GaN, F_{i}–Ca_{Ga} pair by DFT-r2SCAN (remark: Ca_Ga–F_i(0) can rearrange into a lower defect; Ca_Ga–F_i can rearrange into a lower defect; F_i can rearrange into a lower defect) -> association energy for (Ca_{Ga}–F_{i})^{0} formed from Ca_{Ga}^{-1} + F_{i}^{+1} (positive = bound) 1.31 eV